| crystal | symmetry | method | result |
|---|---|---|---|
| AlFeZnO4 | No. 74 | r2SCAN+U | net moment per formula unit 0.00 μB |
| HfLa2CaO6 | No. 146 | HSE06 | total magnetic moment per formula unit 0.00 μB |
| ScOs2 | P63/mmc | r²SCAN | net moment 0.00 μB/formula unit |
| Pt5Mn3 | No. 10 | r²SCAN | magnetic moment 0.00 μB/formula unit |